When Sr2LaAlGe2O9 (Cmcm) is calculated with r²SCAN, the unit cell volume is 928.8 Å³ and the number of formula units Z is 4.

We ran r²SCAN on Ag2ZnGeS3Se (Cm) and found that its cell volume V is 355.2 Å³, its number of atoms in the cell is 16 and its volume per atom is 22.20 Å³.